Computed values

zinc blende MgSe, +1.2% shear deformation between [001] and [110] by SCAN0 → computed band gap 4.6 eV; vs expt.: unstrained MgSe (zinc blende, F-43m): band gap 4.05 eV (300 K)
LiAlTiO4 in P4322 by r2SCAN+U+rVV10 → computed band gap 3.6 eV
SiSeS in Ima2 by GW (G₀W₀@r2SCAN) → computed band gap 4.2 eV
SrScO(AsO4) in C2/c by r2SCAN meta-GGA → computed band gap 3.6 eV
Ca2Au6Ge in P-3m1 by HSE06 hybrid DFT → computed band gap 0.0 eV
OsReO6, two-dimensional structure, under an in-plane biaxial strain of +0.8% by r2SCAN+rVV10 → computed band gap 0.0 eV
ZnCr2O4 in Fd-3m by HSE06 hybrid DFT → computed band gap 4.6 eV
ZrSn2Se6 in R-3, same cell size and shape as TiSn2Se6 by HSE06+D3(BJ) (remark: doubtful) → computed band gap 0.6 eV
Mo4S7Se in Cm by HISS → computed band gap 1.4 eV
ScIr2Ga in Fm-3m, (110) plane strained biaxially by -2% by HSE06 hybrid DFT → computed band gap 0.0 eV
EuFeOsP2 in I-4m2 by HSE06 hybrid DFT → computed band gap 0.0 eV
HfTa3CN3 in Pm-3m by r2SCAN-L → computed band gap 0.0 eV
RbLiSeF6 in P312 by HSE06 hybrid DFT → computed band gap 5.7 eV
Mn16O31Se in Cm by HSE06 hybrid DFT → computed band gap 1.0 eV
RaSrSe2 in R-3m by DD-r2SCANH → computed band gap 3.7 eV
YSiTe3 in P-31m by GW (G₀W₀@r2SCAN) → computed band gap 1.9 eV